Simulation summary

- PrMnB4 (Pbam): DFT-r2SCAN shortest B–B bond length 1.72 angstrom, closest Mn–B contact distance 2.31 angstrom, closest Pr–B contact distance 2.71 angstrom